SrLaSi₃ (#63)
functional: r2SCAN
absorptive part of the interband relative permittivity at 3 eV: 16
absorptive part of the interband relative permittivity at 5 eV: 7.3

Ni₂Pt₂Al₅Si₃ (#42)
functional: r2SCAN
volume: 15 Å³/atom

Cs2SrP4O12 (I-4)
functional: HSE06
theoretical band-gap energy: 7.5 eV

La₂Co₂Sn₂C (#12)
functional: r2SCAN
absorptive part of the interband relative permittivity at 0.5 eV: 30
absorptive part of the interband relative permittivity at 0.75 eV: 22
absorptive part of the interband relative permittivity at 1 eV: 19
absorptive part of the interband relative permittivity at 1.25 eV: 22
absorptive part of the interband relative permittivity at 1.5 eV: 21
absorptive part of the interband relative permittivity at 2 eV: 16

SrCu2F6 (C2/m)
functional: r2SCAN+U
Vzz(Sr): -3.82 ×10²¹ V/m²
asymmetry parameter η of the Sr EFG tensor: 0.76
magnitude of e²qQ/h at the Sr site: 28.1 MHz
frequency of the uppermost Sr NQR line: 4.47 MHz
Vzz(Cu): -24.6 ×10²¹ V/m²
asymmetry parameter η of the Cu EFG tensor: 0.01

Ti₃WPd₂ (#65), 4.5 GPa
functional: PET-MAD-S 1.6 (machine-learned potential)
minimum optical phonon frequency ω_min at the Γ point (imaginary modes negative): 106.0 cm⁻¹

Rb₅CuSb₂ (#166)
functional: GW (G₀W₀@PBE)
theoretical band-gap energy: 1.4 eV

V₅W₂Mo₄ (#12)
functional: r2SCAN
bulk modulus B: 245 GPa